Q: What does MACE-MPA-0 (machine-learned potential) give for Sn2CGe [P63mc]?
A: The volume of the unit cell (Z = 2) is 177.6 Å³.

Task: estimate the GGA-PBEsol result for Cd3SnSe4 [I-42m].
Answer: unit cell volume (16 atoms) 485.6 Å³

Task: estimate the SevenNet-0 (machine-learned potential) result for Zn2HgSeTe2 [P3m1].
Answer: conventional cell volume 179.0 Å³, number of formula units Z 1 and volume per atom 29.83 Å³

Task: estimate the GGA-PBEsol result for Na2SbPN4 [No. 82].
Answer: conventional cell volume 208.5 Å³, number of formula units Z 2 and volume per atom 13.03 Å³

Q: What does r2SCAN+D4 give for CH9P2O2N [P1]?
A: The volume of the unit cell is 158.2 Å³ and the number of formula units Z is 1.

Q: What does r²SCAN give for Sr3Ga2O6 [No. 146]?
A: The cell volume (hexagonal axes) is 1612 Å³ and the number of formula units Z is 9.

Q: What does r²SCAN give for zinc-blende ZnS?
A: The unit-cell volume is 156.6 Å³, the number of formula units Z is 4 and the volume per atom is 19.58 Å³.

Q: What does PET-OMat-S (machine-learned potential) give for V2CrSi6 [No. 21]?
A: The cell volume is 224.7 Å³ and the number of formula units Z is 2.

Q: What does r²SCAN give for Sc6Fe [No. 62]?
A: The cell volume (28 atoms) is 637.0 Å³.

Task: estimate the GGA-PBEsol result for monoclinic hafnium oxide.
Answer: unit cell volume 135.4 Å³ and number of formula units Z 4

Task: estimate the HSE result for CaNb2O6 (calcium metaniobate) [No. 12].
Answer: unit cell volume (18 atoms) 247.9 Å³

Q: What does PET-MAD-S 1.6+D3(BJ) (machine-learned potential) give for HfSSe [No. 156]?
A: The conventional cell volume is 70.80 Å³, the number of atoms in the cell is 3 and the volume per atom is 23.60 Å³.

Task: estimate the SevenNet-l3i5 (machine-learned potential) result for NaWO3 [Pm-3m].
Answer: unit cell volume 62.74 Å³, number of atoms in the cell 5 and volume per atom 12.55 Å³

Q: What does SCAN+rVV10 give for SrCaSSe [R3m]?
A: The cell volume V (hexagonal axes) is 319.0 Å³ and the number of formula units Z is 3.

Q: What does r2SCAN+rVV10 give for NiC4O4 [Pa-3]?
A: The unit cell volume (72 atoms) is 1119 Å³.

Task: estimate the GGA-PBE result for LiInO2 (lithium indium oxide) [No. 141].
Answer: cell volume V 182.1 Å³, number of atoms in the cell 16 and volume per atom 11.38 Å³

Q: What does GGA-PBE give for Y2SiO5 (yttrium orthosilicate) [No. 63]?
A: The cell volume (32 atoms) is 433.5 Å³.

Q: What does r²SCAN give for Ti2MoCN2 [No. 107]?
A: The cell volume (Z = 2) is 118.6 Å³ and the volume per atom is 9.887 Å³.

Q: What does PBE+U give for Gd10NiSb5 [No. 97]?
A: The cell volume V is 892.2 Å³ and the number of atoms in the cell is 32.

Q: What does PET-OMAD-S (machine-learned potential) give for ScCdAlO4 [No. 160]?
A: The unit-cell volume (hexagonal axes) is 246.6 Å³ and the number of formula units Z is 3.

Q: What does MACE-MPA-0 (machine-learned potential) give for CdMg2Zn2STe4 [No. 8]?
A: The unit-cell volume is 615.6 Å³ and the number of formula units Z is 2.

Task: estimate the r²SCAN result for ZrNiSi [No. 62].
Answer: volume of the unit cell 178.2 Å³ and number of formula units Z 4

Task: estimate the r²SCAN result for fluorite-type tin dioxide.
Answer: unit cell volume 129.4 Å³ and number of formula units Z 4

Q: What does r2SCANh give for TlZr2O5F [Cm]?
A: The unit cell volume (18 atoms) is 217.1 Å³.